Simulation summary

1. body-centered cubic ruthenium: DFT (PBE) unit-cell volume (2 atoms) 28.51 Å³
2. orthorhombic IrPtSi₂ (Pmc2₁, orthorhombic): DFT (r2SCAN) unit-cell volume (Z = 2) 117.0 Å³, volume per atom 14.63 Å³
3. monoclinic LaYI₄Br₂ (C2, monoclinic): hybrid DFT (HSE06) unit-cell volume (Z = 2) 815.4 Å³
4. monoclinic ordered Sn₀.₂Ge₀.₇Si₀.₁ (Cm, monoclinic): DFT (PBEsol) unit-cell volume (20 atoms) 493.1 Å³
5. tetragonal Ta₂Pd (I4/mcm, tetragonal): PET-OMat-S (machine-learned potential) unit-cell volume 210.4 Å³, number of formula units Z 4, volume per atom 17.53 Å³
6. monoclinic NaSnH (P2₁/m, monoclinic): PET-OMat-S (machine-learned potential) unit-cell volume (6 atoms) 133.0 Å³
7. RuO2 (P42/mnm): HSE12s unit-cell volume 60.53 Å³, number of atoms in the cell 6
8. cubic Ba₂LaSbO₆ (Fm3̄m, cubic): MACE-MPA-0+D3(BJ) (machine-learned potential) unit-cell volume 655.2 Å³, number of atoms in the cell 40, volume per atom 16.38 Å³
9. trigonal Cs₂LiVI₆ (P3̄m1, trigonal): DFT (PBEsol) unit-cell volume (Z = 1) 375.3 Å³
10. monoclinic ditellurium pentoxide (P2₁, monoclinic): DFT (r2SCAN) unit-cell volume 198.2 Å³, number of atoms in the cell 14
11. tetragonal Ru₃CdSiGe (I4/mmm, tetragonal): PET-OMat-S (machine-learned potential) unit-cell volume 349.2 Å³, number of atoms in the cell 24
12. YVSe4 (I41/a): DFT (PBEsol) unit-cell volume (24 atoms) 581.0 Å³
13. tetragonal silicon diselenide (P4₁2₁2, tetragonal): DFT (PBE) unit-cell volume (12 atoms) 328.7 Å³
14. tetragonal Y₄Zr₄PbSb₃ (I4mm, tetragonal): DFT (r2SCAN) unit-cell volume (24 atoms) 621.1 Å³, volume per atom 25.88 Å³
15. SrBeAsH (P3m1): hybrid DFT (HSE06) unit-cell volume (Z = 1) 64.93 Å³, volume per atom 16.23 Å³
16. orthorhombic LaOS (Cmce, orthorhombic): DFT (r2SCAN) unit-cell volume (Z = 8) 469.4 Å³
17. trigonal Ir₂ZnSi₂ (P3̄m1, trigonal): DFT (PBE) unit-cell volume (5 atoms) 76.17 Å³
18. Cs4BaSr3Bi4 (I-42m): DFT (PBEsol) unit-cell volume 1187 Å³, number of atoms in the cell 24
19. MgZrTa2O8 (C2/c): DFT (r2SCAN) unit-cell volume 552.0 Å³, number of atoms in the cell 48
20. rhombohedral SnPbZrTiO₆ (R3m, rhombohedral): DFT (PBEsol) unit-cell volume (hexagonal axes, Z = 3) 399.8 Å³
21. Ge4SnSiN8 (R3m): DFT (PBEsol) unit-cell volume (hexagonal axes, 42 atoms) 428.8 Å³
22. WRe3 (P-6m2): PET-OMAD-S (machine-learned potential) unit-cell volume (4 atoms) 59.64 Å³
23. tetragonal Ta₃Co₂Cu (P4/mmm, tetragonal): DFT (PBEsol) unit-cell volume 83.72 Å³, number of formula units Z 1
24. TiCoGe (P-62m): MACE-MPA-0 (machine-learned potential) unit-cell volume (Z = 3) 123.9 Å³, volume per atom 13.77 Å³